First-principles data

compound  functional  remark  Cahill minimum lattice thermal conductivity at room temperature [W m⁻¹ K⁻¹]  high-T Cahill-Watson-Pohl minimum thermal conductivity [W m⁻¹ K⁻¹]  longitudinal sound velocity v<sub>l</sub> [km s⁻¹]  transverse sound velocity v<sub>t</sub> [km s⁻¹]
a-Ge<sub>0.42</sub>Ti<sub>0.27</sub>Nb<sub>0.19</sub>Hf<sub>0.12</sub>O<sub>2.1</sub>  r²SCAN+rVV10  a learned potential made the glass  0.86  0.94  4.63  2.50
a-As<sub>0.49</sub>Te<sub>0.3</sub>Se<sub>0.21</sub>  r²SCAN+rVV10  a learned potential made the glass; its conductivities tend to be high  0.26  0.26  2.22  1.19
a-SiH (atomic ratio Si:H = 52:48, ρ = 2.115 g/cm³)  r²SCAN+rVV10  a learned potential made the glass  1.3  1.6  7.02  3.81
a-Al<sub>0.58</sub>Ti<sub>0.42</sub>O<sub>1.71</sub>  r²SCAN+rVV10  a learned potential made the glass  1.3  1.7  7.26  3.87
amorphous C75H15B10 at 2.943 g/cm³  r²SCAN+rVV10  a learned potential made the glass; the glass is under strong stress  1.9  5.8  15.3  9.20
amorphous Ta14.2Ti11.8Ge5O69  r²SCAN+rVV10  a learned potential made the glass  0.86  0.95  4.55  2.49
amorphous GeSb2Te4  r²SCAN+rVV10  a learned potential made the glass; its conductivities tend to be high  0.25  0.25  2.27  1.21
a-Al<sub>0.4</sub>Hf<sub>0.36</sub>Ta<sub>0.24</sub>O<sub>1.92</sub>  r²SCAN+rVV10  a learned potential made the glass  1.0  1.2  5.28  2.81
a-In<sub>0.85</sub>Si<sub>0.08</sub>Mg<sub>0.07</sub>O<sub>1.5</sub>  r²SCAN+rVV10  a learned potential made the glass  0.90  1.0  5.01  2.56
amorphous Si50S50  r²SCAN+rVV10  a learned potential made the glass; its conductivities tend to be high  0.58  0.61  4.39  2.53
a-Te<sub>0.42</sub>Ge<sub>0.36</sub>Se<sub>0.22</sub>  r²SCAN+rVV10  a learned potential made the glass; its conductivities tend to be high  0.27  0.27  2.34  1.29
amorphous Hf72Ti28 oxide  r²SCAN+rVV10  a learned potential made the glass  0.97  1.1  5.04  2.61
a-Sn<sub>0.45</sub>In<sub>0.35</sub>Zr<sub>0.14</sub>Ge<sub>0.06</sub>O<sub>1.82</sub>  r²SCAN+rVV10  a learned potential made the glass  0.95  1.1  5.21  2.68
amorphous Si12Te88  r²SCAN+rVV10  a learned potential made the glass; its conductivities tend to be high  0.22  0.22  2.11  1.15
a-As<sub>0.48</sub>Se<sub>0.35</sub>Ga<sub>0.17</sub>  r²SCAN+rVV10  a learned potential made the glass; the alloy has partly unmixed; its conductivities tend to be high  0.35  0.36  2.73  1.51
amorphous Zn66Al34 oxide  r²SCAN+rVV10  a learned potential made the glass  1.1  1.2  5.67  2.91
amorphous Sb48Se52  r²SCAN+rVV10  a learned potential made the glass; its conductivities tend to be high  0.27  0.27  2.28  1.24
a-Ta<sub>0.67</sub>Ti<sub>0.13</sub>Ge<sub>0.12</sub>Hf<sub>0.08</sub>O<sub>2.33</sub>  r²SCAN+rVV10  a learned potential made the glass  0.81  0.88  4.21  2.32
a-La<sub>0.73</sub>Y<sub>0.18</sub>Ba<sub>0.09</sub>O<sub>1.45</sub>  r²SCAN+rVV10  a learned potential made the glass  0.66  0.70  4.22  2.15
a-S<sub>0.55</sub>Sb<sub>0.19</sub>Te<sub>0.18</sub>Ge<sub>0.08</sub>  r²SCAN+rVV10  a learned potential made the glass; its conductivities tend to be high  0.30  0.30  2.46  1.34
a-Te<sub>0.53</sub>Ge<sub>0.34</sub>Se<sub>0.13</sub>  r²SCAN+rVV10  a learned potential made the glass; its conductivities tend to be high  0.27  0.27  2.39  1.32
a-Ta<sub>0.7</sub>Si<sub>0.3</sub>O<sub>2.35</sub>  r²SCAN+rVV10  a learned potential made the glass  0.81  0.87  4.30  2.45
a-La<sub>0.5</sub>Nb<sub>0.37</sub>Ba<sub>0.13</sub>O<sub>1.81</sub>  r²SCAN+rVV10  a learned potential made the glass  0.68  0.73  4.19  2.05
amorphous Ge31In18S41Te10  r²SCAN+rVV10  a learned potential made the glass; its conductivities tend to be high  0.43  0.44  3.26  1.77